First-principles data

Task: estimate the PET-OMat-S (machine-learned potential) result for tetragonal MnFe5Pt2 (space group I4/mmm).
Answer: bulk modulus B 117 GPa

Q: What does r2SCAN+rVV10 give for InGaTe (space group P3m1)?
A: The bulk modulus B is 36 GPa.

Task: estimate the DFT-r2SCAN result for Ni4SeS3 (space group P-6m2).
Answer: bulk modulus B 109 GPa

Task: estimate the DFT-r2SCAN result for tetragonal Na3Hg2 (space group P4_2/mnm).
Answer: bulk modulus B 19 GPa

Task: estimate the DFT-PBEsol result for triclinic CuNb3O8 (space group P-1).
Answer: bulk modulus B 166 GPa

Task: estimate the DFT-PBEsol result for PbSb2O6-type CaSb2O6 (space group P-31m).
Answer: bulk modulus B 104 GPa

Task: estimate the DFT (LDA) result for tetragonal ThCr2Si2C (space group P4/mmm).
Answer: bulk modulus B 209 GPa

Q: What does r2SCAN+rVV10 give for hexagonal BaPtBi (space group P-6m2)?
A: The bulk modulus B is 57 GPa.